AlGaCu2S4 (I-4, tetragonal) | PET-OMAD-S+D3(BJ) (machine-learned potential) | conventional cell volume: 282.1 Å³ | number of formula units Z: 2